Calculated properties

Calculations on triclinic Li5Fe4O9 (lithium iron oxide) [P1, no. 1] with r2SCAN+U yield a magnetic moment per formula unit of 0.00 μB.
With r2SCAN, we obtain for monoclinic AgBiW2O8 (silver bismuth tungstate) [C2/m, no. 12] a total magnetization of 0.00 μB per formula unit.